SrMnGe2O7 [Cmcm] | PBE+U | magnetic moment 0.00 μB per formula unit